Calculated properties

| Compound | Symmetry | System | Theory | Cubic forces at classical thermal displacements percent of harmonic | Four phonon percent of heat carrying phonons scattering | Tunnelling percent of conductivity |
|---|---|---|---|---|---|---|
| LaAlTeO6 | No. 163 | at 300 K | r²SCAN | 12 | 4 | 5 |
| Li4P2O7 | P-1 | at 300 K | r²SCAN | 14 | 16 | 9 |
| elpasolite Cs2NaScF6 | No. 225 | at 300 K | r²SCAN | 24 | 15 | 12 |
| Ag6TeO6 | R-3 | at 300 K | r²SCAN | 19 | 20 | 34 |
| Ba4CaTe5 | No. 166 | at 600 K | r²SCAN+rVV10 | 30 | 20 | 12 |
| CdIn2Se4 | No. 121 | at 300 K | r²SCAN+rVV10 | 21 | 14 | 2 |
| Pr2O2Te | No. 139 | at 300 K | r²SCAN | 15 | 15 | 1 |
| RbPt2S3 | No. 166 | at 300 K | r²SCAN | 16 | 13 | 5 |
| EuH2 | No. 62 | at 300 K | r²SCAN | 23 | 8 | 2 |
| Bi2CuPtO6 | No. 14 | at 300 K | r²SCAN | 15 | 4 | 7 |
| scheelite-type LuVO4 | - | at 600 K | r²SCAN | 20 | 6 | 17 |
| Ca2BeSi2O7 | No. 113 | at 300 K | r²SCAN | 14 | 19 | 19 |
| CuTiO3 | P-1 | at 600 K | r²SCAN | 22 | 18 | 19 |
| BiBO3 | No. 14 | at 600 K | r²SCAN | 20 | 25 | 42 |
| SrMgP3O2N5 | No. 14 | at 300 K | r²SCAN | 12 | 7 | 15 |
| Ca2WN3 | No. 2 | at 300 K | r²SCAN | 15 | 9 | 12 |
| Ta4Rh5Sb5 | I-4 | at 600 K | r²SCAN | 17 | 4 | 4 |
| CaPdVO5 | P-1 | at 600 K | r²SCAN | 22 | 24 | 32 |
| chalcopyrite LiInTe2 | - | at 300 K | r²SCAN+rVV10 | 24 | 23 | 2 |
| pyrite-type GeN2 | No. 205 | at 600 K | r²SCAN | 13 | 4 | 1 |
| Ni3(BO3)2 | Pnnm | at 300 K | r²SCAN+U | 14 | 4 | 3 |
| SrZr(PO4)2 | P-1 | at 300 K | r²SCAN | 13 | 13 | 21 |
| FeBr3 | No. 148 | at 600 K | r²SCAN+U+rVV10 | 27 | 17 | 15 |
| SrGa2P2 | No. 166 | at 600 K | r²SCAN | 26 | 12 | 3 |